First-principles data

[r2SCAN] MgSi23 (Pm-3n, cubic), at 600 kelvin: median free path (heat carriers) = 40 nm, median speed (heat carriers) = 4.2 km/s, median lifetime (heat carriers) = 10 ps
[r2SCAN] CaZnGe2N4 (I-4, tetragonal), at 300 kelvin: median free path (heat carriers) = 85 nm, median speed (heat carriers) = 4.1 km/s, median lifetime (heat carriers) = 18 ps
[r²SCAN+rVV10] BiAsSe (Pnma, orthorhombic), at 600 kelvin: median free path (heat carriers) = 6.9 nm, median speed (heat carriers) = 1.5 km/s, median lifetime (heat carriers) = 5.6 ps
[r²SCAN+rVV10] AgCd2AlTe4 (I-42m, tetragonal), at 300 kelvin: median free path (heat carriers) = 94 nm, median speed (heat carriers) = 1.6 km/s, median lifetime (heat carriers) = 56 ps
[r2SCAN] Sm4Ge3S12 (R3c), at 300 K: median free path (heat carriers) = 3.9 nm, median speed (heat carriers) = 1.6 km/s, median lifetime (heat carriers) = 2.5 ps
[r²SCAN+rVV10] rhombohedral bismuth(III) iodide, at 300 kelvin: median free path (heat carriers) = 11 nm, median speed (heat carriers) = 0.98 km/s, median lifetime (heat carriers) = 10 ps
[r2SCAN] indium(II) oxide (I4/mmm, tetragonal), at 300 kelvin: median free path (heat carriers) = 120 nm, median speed (heat carriers) = 2.7 km/s, median lifetime (heat carriers) = 42 ps
[r²SCAN+U] FeAlO(PO4) (P2_1/c, monoclinic), at 600 kelvin: median free path (heat carriers) = 27 nm, median speed (heat carriers) = 3.2 km/s, median lifetime (heat carriers) = 6.6 ps